Simulation summary

tetragonal AlGaIn₂Se₄ in I4̄2m; HSE06; cell volume V: 419.4 Å³; number of formula units Z: 2
La2AuAl7 in P4mm; LDA; unit-cell volume (10 atoms): 201.6 Å³
Ba4GeP in P4/mmm; OFR2; cell volume (Z = 1): 232.1 Å³; volume per atom: 38.69 Å³
cubic CdCu in Fd3̄m; PBE; unit-cell volume: 258.5 Å³; number of atoms in the cell: 16
hexagonal As₂Mg₄S in P6̄m2; r2SCAN; unit cell volume (7 atoms): 181.9 Å³
orthorhombic Mg₂S₄SeZn₃ in Imm2; PBEsol; volume of the conventional unit cell: 422.8 Å³; number of atoms in the cell: 20
tetragonal BMgN₃Sr₂ in P4/mmm; r2SCAN; unit-cell volume: 111.3 Å³; number of formula units Z: 1
tetragonal FrNaTe in P4/nmm; PET-MAD-S 1.6 (machine-learned potential); unit cell volume: 249.2 Å³; number of formula units Z: 2
tetragonal GeO₈Sn₃ in I4̄2m; PBEsol; cell volume: 260.9 Å³; number of formula units Z: 2
tetragonal C₂Ce in I4/mmm; vdW-DF-cx; unit cell volume: 87.00 Å³; number of atoms in the cell: 6; volume per atom: 14.50 Å³
rhombohedral CoRhZr₂ in R3̄m; PBEsol; volume of the unit cell (hexagonal axes, 12 atoms): 197.6 Å³; volume per atom: 16.47 Å³
Ba3La in P-6m2; HSE06; cell volume: 225.5 Å³; number of atoms in the cell: 4